Calculated properties

CH3Br (P21/c) by HSE06+BSE => binding energy of the lowest zero-momentum exciton 2.044 eV, index of refraction at 589 nm (excitons included) 1.785
RbCdYF6 (P312) by HSE06+BSE => binding energy of the lowest zero-momentum exciton 2.106 eV, photon energy of the first optically allowed exciton resonance 5.144 eV, index of refraction at 589 nm (excitons included) 1.492
LiN3 (R-3m) by G0W0+BSE => binding energy of the lowest zero-momentum exciton 3.373 eV, index of refraction at 589 nm (excitons included) 1.672
CsSrTlCl6 (P312) by HSE06+BSE => binding energy of the lowest zero-momentum exciton 2.055 eV, photon energy of the first optically allowed exciton resonance 2.298 eV
Sc4Si3GeO14 (R-3m) by G0W0+BSE => binding energy of the lowest zero-momentum exciton 0.878 eV, photon energy of the first optically allowed exciton resonance 5.420 eV, reflectivity at 589 nm 10.78 %, refractive index at a wavelength of 589 nm 1.978
KLaSe2 (P63/mmc) by HSE06+BSE (remark: doubtful) => binding energy of the lowest zero-momentum exciton 0.509 eV, index of refraction at 589 nm (excitons included) 2.599
AuNCO (Cmcm) by G0W0+BSE => binding energy of the lowest zero-momentum exciton 0.813 eV
CAl4Cl6O (R3m), at 1 GPa by G0W0+BSE => binding energy of the lowest zero-momentum exciton 1.372 eV, photon energy of the first optically allowed exciton resonance 3.403 eV, index of refraction at 589 nm (excitons included) 1.977
BaBe2ZnB2O6F2 (P-3) by HSE06+BSE => binding energy of the lowest zero-momentum exciton 1.226 eV, index of refraction at 589 nm (excitons included) 1.759
KB2SbO6 (R-3) by HSE06+BSE => binding energy of the lowest zero-momentum exciton 1.572 eV, photon energy of the first optically allowed exciton resonance 4.619 eV, index of refraction at 589 nm (excitons included) 1.740
C7H10O5 (P1) by HSE06+BSE => binding energy of the lowest zero-momentum exciton 3.856 eV, photon energy of the first optically allowed exciton resonance 4.806 eV, index of refraction at 589 nm (excitons included) 1.654
LuInH4F2 (I4/mmm) by HSE06+BSE (remark: doubtful) => binding energy of the lowest zero-momentum exciton 1.061 eV, photon energy of the first optically allowed exciton resonance 3.319 eV, index of refraction at 589 nm (excitons included) 1.987
InTaO4 (Cmmm), strained +1.5% in shear between [010] and [100] by HSE06+BSE => binding energy of the lowest zero-momentum exciton 0.608 eV, index of refraction at 589 nm (excitons included) 2.206
CaO2 (Cmcm) by HSE06+BSE => binding energy of the lowest zero-momentum exciton 2.717 eV
RbK2CuSe2 (I4/mmm) by HSE06+BSE => binding energy of the lowest zero-momentum exciton 0.713 eV
YClI2 (C2/m) by HSE06+BSE => binding energy of the lowest zero-momentum exciton 1.070 eV, photon energy of the first optically allowed exciton resonance 3.246 eV, index of refraction at 589 nm (excitons included) 2.106